Simulation summary

r2SCAN predicts that MgV8O9 (Pmmn, No. 59) has a conventional cell volume (36 atoms) of 350.3 Å³.

r2SCAN gives LaYMo2N6 (Amm2) a cell volume V of 287.7 Å³, a number of atoms in the cell of 20 and a volume per atom of 14.39 Å³.

PBE predicts that NaMnF4 (P21/c, No. 14) has a unit cell volume of 163.9 Å³, a number of formula units Z of 2 and a volume per atom of 13.66 Å³.

r²SCANh predicts that tetragonal Na3SbS4 has a unit cell volume (Z = 2) of 372.6 Å³.

r²SCAN+rVV10 gives Hf3SeS (Cmcm, No. 63) a conventional cell volume (20 atoms) of 399.8 Å³.

r2SCAN gives cubic Rb2GeF6 (Fm-3m, No. 225) a cell volume of 616.0 Å³, a number of atoms in the cell of 36 and a volume per atom of 17.11 Å³.

LDA predicts that anatase-type SnO2 (I41/amd) has a unit cell volume (Z = 4) of 159.5 Å³ and a volume per atom of 13.29 Å³.

SevenNet-l3i5 (machine-learned potential) predicts that Fe3Co2 (P4/mmm, No. 123) has a unit cell volume (10 atoms) of 116.9 Å³ and a volume per atom of 11.69 Å³.

optB88-vdW predicts that Ga3PAsSb (C2221, No. 20) has a volume of the conventional unit cell of 599.3 Å³ and a number of formula units Z of 4.

SOGGA predicts that HfZr2CoNi2Al3 (Amm2) has a unit cell volume of 275.5 Å³ and a number of formula units Z of 2.

r2SCAN gives RhPt6Ge (Fm-3m, No. 225) a conventional cell volume of 481.3 Å³ and a number of atoms in the cell of 32.

SCAN predicts that YAu2Tl (Fm-3m, No. 225) has a conventional cell volume of 343.6 Å³ and a number of formula units Z of 4.

SevenNet-l3i5 (machine-learned potential) gives Zn2Al3GaSe4S4 (P222, No. 16) a volume of the unit cell of 320.5 Å³ and a number of formula units Z of 1.

PET-MAD-S 1.6 (machine-learned potential) gives Cs4Li3AgTi2Te8 (C2, No. 5) a conventional cell volume of 1314 Å³, a number of formula units Z of 2 and a volume per atom of 36.51 Å³.

SevenNet-l3i5 (machine-learned potential) predicts that LaTiBiO6 (P312, No. 149) has a cell volume V (9 atoms) of 132.7 Å³.

PBEsol predicts that RuCoNi (I4mm, No. 107) has a unit cell volume (Z = 2) of 68.12 Å³.

PBE gives CuPt-ordered InGaSb2 a volume of the unit cell (hexagonal axes) of 399.2 Å³ and a number of formula units Z of 3.

rev-vdW-DF2 gives PbMgS2 (R3m, No. 160) a cell volume V (hexagonal axes, 12 atoms) of 337.8 Å³ and a volume per atom of 28.15 Å³.

HSE06 predicts that Ti16Ge8O47Te (P1, No. 1) has a unit-cell volume (72 atoms) of 1434 Å³.

r2SCAN predicts that VRuP (P21/m, No. 11) has a volume of the conventional unit cell of 238.7 Å³ and a number of formula units Z of 6.

r2SCAN gives SrCaAlNbO6 (R3) a cell volume (hexagonal axes) of 344.1 Å³ and a number of atoms in the cell of 30.

r²SCAN+rVV10 gives KLa4InTe4 (P2/m, No. 10) a unit-cell volume of 719.4 Å³ and a number of formula units Z of 2.

HSE06 gives BaSr3Pd (I4mm, No. 107) a conventional cell volume of 486.2 Å³ and a number of atoms in the cell of 10.

PBEsol gives Fe2Co4GePb (P4/mmm, No. 123) a volume of the conventional unit cell (Z = 1) of 98.08 Å³.